In2B2O4SeS in Cm
functional: GGA-PBEsol
formation enthalpy: -1.60 eV per atom

Na2ZnSiO4 in Pc, monoclinic
functional: HISS
calculated Eg (HISS): 6.08 eV
calculated HISS minimum direct gap minus fundamental gap: 0.20 eV